Calculated properties

Pt3Sr3As2 in R-3m; HSE06; magnetic moment: 0.00 μB per formula unit
β-AuTi3 in Pm-3n; r2SCAN+D4 (remark: in its own antiferromagnetic order); net moment per formula unit: 0.00 μB
YTl3F6 in Fm-3m; HSE06; total magnetic moment per formula unit: 0.00 μB
Zr2S3 in R-3m; r2SCAN+rVV10; net moment per formula unit: 0.00 μB